Simulation summary

| Crystal | Space group | System | Theory | Result | observed |
|---|---|---|---|---|---|
| Cs3RbAg2P2 | Pm | - | hybrid DFT (HSE06) | calculated minimum vertical band gap 1.603 eV; hole eff. mass (directional harmonic avg.) 1.348 m₀; arithmetic mean of the Voigt and Reuss shear moduli 6.83 GPa; isotropic Young's modulus in the Voigt–Reuss–Hill (VRH) scheme 18.24 GPa; Poisson's ratio (Voigt–Reuss–Hill average) 0.335; longitudinal acoustic velocity (polycrystalline average) 2.459 km s⁻¹ | - |
| tetragonal AlB<sub>2</sub>N<sub>2</sub>P | I-4m2, No. 119 | +3% [001] uniaxial strain | DD-RSH-CAM | calculated minimum vertical band gap 2.393 eV | - |
| PbZn3Se3Te | Pmm2 | on the lattice of PbCd3Se3Te | r2SCANh | calculated minimum vertical band gap 2.209 eV | - |
| Rb2TeO2F4 | I4/m | -2.25% uniaxial strain along [100] | DFT (LDA) | calculated minimum vertical band gap 3.387 eV | - |
| orthorhombic CsCuSe | Cmcm, No. 63 | - | HLE17 | calculated minimum vertical band gap 2.875 eV | - |
| rhombohedral InGaZnO<sub>4</sub> | R3m, No. 160 | - | hybrid DFT (HSE06) | calculated minimum vertical band gap 3.007 eV | InGaZnO4 (R-3m): band gap 3.5 eV (single crystal) |
| monoclinic AuBO<sub>2</sub> | Cc, No. 9 | - | GW (G0W0 from r2SCAN) | calculated minimum vertical band gap 2.809 eV | - |
| monoclinic GaAlBiSb | Cc, No. 9 | - | HISS | calculated minimum vertical band gap 0.915 eV | - |
| orthorhombic Al<sub>2</sub>NbVO<sub>8</sub> | Pmma, No. 51 | - | DFT-PBEsol | calculated minimum vertical band gap 3.025 eV | - |
| ScS2 | C2/m | - | DD-RSH-CAM | calculated minimum vertical band gap 2.898 eV | - |
| monoclinic ordered AlP<sub>0.25</sub>As<sub>0.25</sub>Sb<sub>0.5</sub> | Cm, No. 8 | - | hybrid DFT (HSE06) | calculated minimum vertical band gap 1.681 eV; hole eff. mass (directional harmonic avg.) 0.250 m₀ | - |
| Pb3HgS2Se2 | R3m | - | r2SCAN+SOC | calculated minimum vertical band gap 0.784 eV | - |